Computed values

r2SCAN predicts that Ba8MgAg2 in Cm has a (ρλ)_max (worst transport axis) of 76.3 ×10⁻¹⁶ Ω m² and a spin polarization of the current of -16 %.

r2SCAN predicts that Ir2ZnSi in Cmcm has a (ρλ)_max (worst transport axis) of 32.0 ×10⁻¹⁶ Ω m².